DFT results

At the HSE06 level, SrCrVO5 (C2/c) shows a sizes of the largest moments within atomic spheres (Cr) of 2.31 μB.